First-principles data

compound & symmetry & theory & result \\
\hline
ReN2Cl3 & Cm & r2SCAN+rVV10 & unit cell volume (36 atoms) 967.7 Å³; volume per atom 26.88 Å³ \\
La₂NBi & P4/nmm & LDA & cell volume (Z = 2) 209.0 Å³; volume per atom 26.13 Å³ \\
Tl₂UO₂(PO₄)₂ & P-1 & r2SCAN & unit cell volume 442.5 Å³; number of atoms in the cell 30 \\
AgScSSe & Cc & PET-OMat-S (machine-learned potential) & conventional cell volume 420.2 Å³; number of atoms in the cell 16 \\